Simulation summary

compound	symmetry	method	result
monoclinic Ga$_{4}$AsSb$_{3}$	Cm	DFT (PBEsol)	unit-cell volume 432.5 Å³; number of formula units Z 2
orthorhombic WMoIrPt	Pmm2	DFT (PBEsol)	unit-cell volume 59.07 Å³; number of atoms in the cell 4
cubic Y$_{2}$Mn$_{2}$O$_{7}$	Fd-3m	DFT (r2SCAN)	unit-cell volume (Z = 8) 971.5 Å³; volume per atom 11.04 Å³
tetragonal HfTi$_{2}$GaB	P4/mmm	PET-OMat-S (machine-learned potential)	unit-cell volume (Z = 1) 82.48 Å³; volume per atom 16.50 Å³
TiWMo₂Si₈ (titanium tungsten molybdenum silicide)	#47	DFT (PBEsol)	unit-cell volume 161.0 Å³; number of atoms in the cell 12
InAlB2Sb4	Pmm2	DFT (r2SCAN)	unit-cell volume 197.7 Å³; number of formula units Z 1; volume per atom 24.71 Å³
orthorhombic ZrSi	Cmmm	DFT (PBEsol)	unit-cell volume (Z = 2) 70.06 Å³
ScGaIn6Al2N10	C2	hybrid DFT (HSE06)	unit-cell volume 551.4 Å³; number of formula units Z 2; volume per atom 13.79 Å³
monoclinic W$_{2}$S$_{3}$Se	Cm	MACE-MPA-0+D3(BJ) (machine-learned potential)	unit-cell volume 219.1 Å³; number of formula units Z 2
orthorhombic AgAuTe	Fddd	PET-OMAD-S (machine-learned potential)	unit-cell volume 1228 Å³; number of atoms in the cell 48; volume per atom 25.58 Å³
monoclinic Sr$_{2}$MgAlN$_{3}$	Cm	DFT (r2SCAN)	unit-cell volume 210.0 Å³; number of atoms in the cell 14
rock-salt GaN	Fm-3m	DFT (PBEsol)	unit-cell volume 75.29 Å³; number of atoms in the cell 8
trigonal Hf$_{6}$O	P-31m	DFT (r2SCAN)	unit-cell volume 136.2 Å³; number of formula units Z 1; volume per atom 19.45 Å³
orthorhombic Zn$_{4}$OS$_{3}$	Pmn2$_{1}$	DFT (PBEsol)	unit-cell volume (Z = 2) 273.0 Å³
trigonal SnZnSeTe	P3m1	DFT (PBE)	unit-cell volume (Z = 1) 130.7 Å³; volume per atom 32.68 Å³
cubic PbO	Fm-3m	DFT (PBEsol)	unit-cell volume 139.2 Å³; number of atoms in the cell 8; volume per atom 17.40 Å³